Simulation summary

the RPA on the volume (on r2SCAN's orbitals) predicts that HgMgSeS (space group No. 160) has a volume by the RPA of 25.60 Å³ per atom.
the RPA on the volume (on r2SCAN's orbitals) gives GaCa₂SbN₄ (space group No. 31) a volume by the RPA of 15.36 Å³ per atom.
the RPA on the volume (on r2SCAN's orbitals) predicts that lithium scandate (space group No. 141) has a volume by the RPA of 10.15 Å³ per atom.
the RPA on the volume (on r2SCAN's orbitals) gives ScAuO₂ (space group No. 194) a volume by the RPA of 13.86 Å³ per atom.